formula  space group  system  functional  remark  result
monoclinic Ga3 In3 S1 Te5  Cm  two-dimensional (2D) nanosheet, thickness 1 layer  SOGGA  doubtful  E_vac − E_CBM 3.9 eV
monoclinic B36 C1 Ca2 Si9  Cm  temperature: 300 K  DFT-r2SCAN  -  median mean free path Λ of thermal energy carriers 280 nm; median group velocity of heat-carrying phonons 6.3 km s⁻¹; median relaxation time of heat-carrying phonons 39 ps
cerussite (PbCO3)  -  N atom occupying an O lattice site, 4c position, (x, y, z) = (0.1, 0.25, 0.59), growth chemical potentials minimizing the defect's E_form  r2SCAN with HSE06 band edges  -  ΔEf(q = +1) with the Fermi energy at the VBM 2.06 eV; ΔEf(q = 0) with the Fermi energy at the VBM 2.76 eV; ΔEf(q = -1) with the Fermi energy at the VBM 4.56 eV
WTi3CN  Amm2  -  vdW-DF  -  atomic volume 13 Å^3/atom
MgB4  Pnma  Mg vacancy, in the growth that favours it most  r2SCAN with HSE06 band edges  further charges may be stable  formation energy (EF = Eg/2) 0.31 eV
Sc5Co2Pd4Sn2Sb3  I-4m2  (101) surface  DFT-r2SCAN  -  surface formation energy 1.4 J/m²
Cs2BaClI3  Immm  -  DFT-HSE06  -  computed band gap 4.7 eV
Cr2RuN  R3m  -  DFT-r2SCAN  -  bulk elastic modulus 213 GPa
triclinic Br6 Pd1 Se2  P-1  -  r2SCAN+rVV10  -  conduction-band density-of-states effective mass 4.0 m_0; effective DOS Nc (T = 300 K) 2e+20 cm^-3; energy distance from the lowest conduction band to the next 0.41 eV; hole effective mass 2.0 m_0; hole DOS effective mass 5.8 m_0; effective density of states in the valence band at room temperature 3.5e+20 cm^-3
rhombohedral Ni1 Pd1 Rh2 Y4  R-3m  -  DFT-PBEsol  -  modulus of rigidity (G) 36 GPa; elastic modulus 98 GPa
Hf4RuIr3  I4/mmm  -  DFT-r2SCAN  -  magnitude of e²qQ/h at the Hf site 718 MHz; position of the highest-frequency peak in the hafnium NQR spectrum 138 MHz; EFG asymmetry parameter η at the Ru site 0.00
rhombohedral F6 Mg1 Si1  R-3  -  DFT-r2SCAN  -  bandgap pressure coefficient αP 188 meV/GPa; computed band-gap deformation potential dE_g/d ln V -5.26 eV; computed change in the smallest direct energy gap per unit volumetric strain -5.26 eV; bulk modulus of elasticity 28.0 GPa
rutile IrO2 (101) on top of monoclinic As2S3 (010)  -  -  r2SCAN+rVV10  this method failed a lab check: work of separation  W_sep 0.84 J/m²
orthorhombic Au1 In1 Zr2  Pmmm  -  DFT-r2SCAN  -  DOS at EF with SOC 0.53 per eV per atom
tetragonal Al5 Cs1 Sb4 Te2  I-4m2  -  r2SCAN+rVV10  -  computed band gap 1.4 eV
monoclinic Li1 O12 P4 Sm1  C2/c  -  DFT-r2SCAN  -  enthalpy of formation -2.7 eV per atom